DFT results

## Ba6Ni5O15 [R32], at 6 GPa
BEEF-vdW results
maximum local spin moment: 1.485 μ_B

## Na2ScTiO4 [P2/m]
PBEsol+U+SOC results
maximum local spin moment: 0.905 μ_B
maximum magnitude of the site-projected orbital moment: 0.038 μ_B

## K2MnH6 [Fm-3m], (110) surface, 5.7 Å film
r²SCAN results
maximum local spin moment: 2.557 μ_B

## CdNiC2O6 [R-3]
BEEF-vdW results
maximum local spin moment: 1.611 μ_B